With PBEsol, we obtain for In2BP2As in Cm a unit cell volume of 247.7 Å³ and a number of formula units Z of 2.
Calculations on RbTi2P3O12 in R-3c with revTPSS yield a unit cell volume (hexagonal axes, Z = 6) of 1448 Å³ and a volume per atom of 13.41 Å³.
With r²SCAN, we obtain for W5Ti7 in Cmmm a unit cell volume of 394.2 Å³ and a number of atoms in the cell of 24.
With r²SCAN, we obtain for Ag3Cu in I4/mmm a unit cell volume (Z = 2) of 127.1 Å³.
With LAK, we obtain for Ca2LiNTe in P4/mmm a unit cell volume (Z = 1) of 104.4 Å³.
With HSE06, we obtain for BaHfP2 in C2/m a unit cell volume of 195.8 Å³ and a number of atoms in the cell of 8.
With r2SCAN+U, we obtain for MgCrP2O7 in C2 a unit cell volume (Z = 2) of 242.0 Å³.
With PBE, we obtain for AlGaIn2Sb4 in Cm a unit cell volume of 530.8 Å³ and a number of formula units Z of 2.
Calculations on PtIrRaO6 in P-31m with GAM yield a unit cell volume of 291.8 Å³ and a number of formula units Z of 2.
With HSE06, we obtain for TaAu2Se in R-3m a unit cell volume (hexagonal axes) of 242.8 Å³ and a number of formula units Z of 3.
Calculations on CdHoLiP2 in P3m1 with r²SCAN yield a unit cell volume (Z = 1) of 100.3 Å³.
Calculations on AuLa in Cmcm with PBEsol yield a unit cell volume (Z = 4) of 212.9 Å³.
Calculations on L21 Ni2MnSi with r²SCAN yield a unit cell volume (Z = 4) of 181.6 Å³ and a volume per atom of 11.35 Å³.
Calculations on Mn5Fe2 in C2/c with PET-OMat-S (machine-learned potential) yield a unit cell volume (Z = 4) of 296.4 Å³.
Calculations on Hg2Cd4Se4TeS in Cm with HSE06 yield a unit cell volume (24 atoms) of 708.5 Å³ and a volume per atom of 29.52 Å³.
Calculations on LuGaSn in Imma with revPBE yield a unit cell volume (12 atoms) of 289.9 Å³ and a volume per atom of 24.16 Å³.